Simulation summary

NEVPT2 gives MgSb2O6 (P42/mnm) a position of the ³A_2(³F) → ³T_1(³F) band of Ni²⁺ of 1.79 eV and an E(³T_1(P)) of Ni²⁺ of 3.39 eV.